Simulation summary

SnS2/GaS van der Waals heterostructure by r2SCAN+rVV10 → binding energy 12.4 meV/Å², spacing 3.49 Å, interface dipole 0.0154 eV
Sc3GaO6 in R-3 by DFT (r2SCAN) → lattice thermal conductivity in its best direction at 300 K by the Boltzmann equation in r2SCAN 13.08 W/(m K)